r2SCAN+rVV10 predicts that amorphous arsenic-antimony-sulfur (29 at.% As, 35 at.% Sb and 36 at.% S) (remark: a learned potential made the glass; its conductivities tend to be high) has a Cahill–Pohl κ$_{min}$ at 300 K of 0.34 W/m·K, a high-temperature limit of the Cahill-Pohl minimum thermal conductivity of 0.34 W/m·K, a longitudinal sound velocity v$_{l}$ of 2.66 km/s and a shear wave velocity of 1.47 km/s. r2SCAN+rVV10 gives a-In$_{27.1}$W$_{6.6}$Zn$_{2.9}$O$_{63.4}$ (remark: a learned potential made the glass) a Cahill–Pohl κ$_{min}$ at 300 K of 0.81 W/m·K, a high-temperature limit of the Cahill-Pohl minimum thermal conductivity of 0.88 W/m·K, a longitudinal sound velocity v$_{l}$ of 4.41 km/s and a shear wave velocity of 2.25 km/s. r2SCAN+rVV10 gives amorphous silicon-nitrogen-oxygen (58 at.% Si, 33 at.% N and 9 at.% O, density 2.595 g/cm³) (remark: a learned potential made the glass) a Cahill–Pohl κ$_{min}$ at 300 K of 1.3 W/m·K, a high-temperature limit of the Cahill-Pohl minimum thermal conductivity of 1.7 W/m·K, a longitudinal sound velocity v$_{l}$ of 8.34 km/s and a shear wave velocity of 4.92 km/s. r2SCAN+rVV10 gives amorphous germanium-antimony-selenium (35 at.% Ge, 26 at.% Sb and 39 at.% Se) (remark: a learned potential made the glass; its conductivities tend to be high) a Cahill–Pohl κ$_{min}$ at 300 K of 0.35 W/m·K, a high-temperature limit of the Cahill-Pohl minimum thermal conductivity of 0.36 W/m·K, a longitudinal sound velocity v$_{l}$ of 2.81 km/s and a shear wave velocity of 1.58 km/s.